Calculated properties

r²SCAN predicts that BeO (P42/mnm) has a unit cell volume (8 atoms) of 56.88 Å³. GGA-PBEsol predicts that Al6N5P (P31m, #157) has a volume of the conventional unit cell (12 atoms) of 140.6 Å³ and a volume per atom of 11.72 Å³. r2SCAN+rVV10 predicts that PbAl2HfO6 (P4/mmm, #123) has a conventional cell volume (10 atoms) of 100.5 Å³. r²SCAN gives FrPtCl5F (Cm, #8) a unit cell volume (16 atoms) of 453.0 Å³.